Formula, Symmetry, Method, Remark, Result
scheelite gadolinium niobate, -, DFT (r2SCAN), -, E_hull 0.0 meV/atom; atomization energy per atom 7.05 eV per atom; mass per unit volume 6.80 g/cm³
LaMnN2, Pmmn, DFT (r2SCAN), -, E_hull 0.0 meV/atom; atomization energy per atom 5.33 eV per atom; mass per unit volume 6.86 g/cm³
orthorhombic Tl2MnCl3F, #71, r2SCAN+U+rVV10, -, E_hull 12 meV/atom; mass per unit volume 5.72 g/cm³; formation energy E_f calculated with spin–orbit coupling (SOC) -1.592 eV per atom
triclinic C38H12F10N4, #2, r2SCAN+rVV10, -, E_hull 354 meV/atom; atomization energy per atom 5.67 eV per atom; mass per unit volume 1.75 g/cm³
tetragonal K2RaU2O7, #139, r2SCAN+U, -, E_hull 0.0 meV/atom; mass per unit volume 6.90 g/cm³
KTl2AsBr6, R-3, r2SCAN+rVV10, -, E_hull 46 meV/atom; atomization energy per atom 2.69 eV per atom; mass per unit volume 4.88 g/cm³; formation energy E_f calculated with spin–orbit coupling (SOC) -0.895 eV per atom
cubic Dy3Cu3Sb4, #220, DFT (r2SCAN), 4f levels left out, E_hull 0.0 meV/atom; mass per unit volume 8.92 g/cm³; formation energy E_f calculated with spin–orbit coupling (SOC) -0.837 eV per atom
K2TlNpCl6, P21/c, r2SCAN+U, -, E_hull 37 meV/atom; mass per unit volume 3.70 g/cm³
Bi(N3)3, P-1, r2SCAN+rVV10, -, E_hull 567 meV/atom; atomization energy per atom 4.05 eV per atom; mass per unit volume 4.14 g/cm³; formation energy E_f calculated with spin–orbit coupling (SOC) 0.570 eV per atom
hexagonal Eu7H12Br2, #174, DFT (r2SCAN), -, E_hull 1 meV/atom; atomization energy per atom 3.12 eV per atom; mass per unit volume 6.38 g/cm³
monoclinic YAuGeTe3, #11, r2SCAN+rVV10, -, E_hull 113 meV/atom; atomization energy per atom 3.92 eV per atom; mass per unit volume 7.06 g/cm³; formation energy E_f calculated with spin–orbit coupling (SOC) -0.618 eV per atom
tetragonal GaCrCl2F, #123, r2SCAN+U, -, E_hull 115 meV/atom; mass per unit volume 3.44 g/cm³
monoclinic K2SrZrTe4, #10, r2SCAN+rVV10, -, E_hull 28 meV/atom; atomization energy per atom 3.87 eV per atom; mass per unit volume 4.49 g/cm³; formation energy E_f calculated with spin–orbit coupling (SOC) -1.387 eV per atom
Ba2AgF8, Immm, DFT (r2SCAN), -, E_hull 40 meV/atom; atomization energy per atom 4.01 eV per atom; mass per unit volume 5.26 g/cm³
monoclinic Li2NbO3, #12, DFT (r2SCAN), -, E_hull 76 meV/atom; atomization energy per atom 5.56 eV per atom; mass per unit volume 4.49 g/cm³
monoclinic Rb2Nd2PaS6, #12, r2SCAN+rVV10, 4f levels left out, E_hull 27 meV/atom; mass per unit volume 4.27 g/cm³; total magnetic moment without the 4f contribution 1 μB per formula unit; formation energy E_f calculated with spin–orbit coupling (SOC) -2.046 eV per atom